Q: What does r²SCAN give for SrPtSe2 (C2/m)?
A: The theoretical direct band gap is 1.00 eV.

Q: What does r²SCAN+U give for Mg1 Ni1 O8 W2 (P1, triclinic)?
A: The stiffness coefficient c45 is -1.6 GPa, the stiffness coefficient c46 is -5.9 GPa and the stiffness coefficient c56 is -4.0 GPa.

Task: estimate the HSE06 with spin–orbit coupling result for hole transport in S8 Sn3 Te1 (R-3m, rhombohedral).
Answer: Seebeck coefficient at 300 K and a carrier concentration of 1e+18 cm⁻³ 637 μV/K, Seebeck coefficient at 300 K and a carrier concentration of 1e+19 cm⁻³ 438 μV/K, Seebeck coefficient at 300 K and a carrier concentration of 1e+20 cm⁻³ 242 μV/K and Seebeck coefficient at 300 K and a carrier concentration of 1e+21 cm⁻³ 64 μV/K

Task: estimate the HSE06 result for ordered Mg0.8Zn0.2O (I4/m, tetragonal).
Answer: theoretical direct band gap 5.73 eV, mass density 4.30 g/cm^3 and formation energy with respect to competing phases 23 meV/atom

Task: estimate the r²SCAN with HSE06 band edges result for Cl replacing O (Cl_O) in N6 O1 P4 (Pnnm, orthorhombic) (in equilibrium with the phases into which the crystal would decompose).
Answer: defect formation energy at the valence band maximum (q = +1) 0.30 eV, defect formation energy at the valence band maximum (q = 0) 3.03 eV and defect formation energy at the valence band maximum (q = -1) 5.95 eV

Task: estimate the r²SCAN+rVV10 result for Si1 Te3 Y1 (P-31m, trigonal) (at 300 K).
Answer: lattice thermal conductivity along the a axis within a single 100 nm grain 2.8 W/(m·K), lattice thermal conductivity along the b axis within a single 100 nm grain 2.8 W/(m·K) and phonon thermal conductivity in the c direction inside one 100 nm grain 0.62 W/(m·K)

Q: What does HSE06 give for C4 Ti1 V3 (Cmmm, orthorhombic)?
A: The ΔEf is -0.69 eV per atom.

Q: What does PET-OMAD-S (machine-learned potential) give for Ta1 W5 (P4/mmm, tetragonal) (+2% biaxial strain in the (001) plane)?
A: The volume is 16.3 A^3/atom.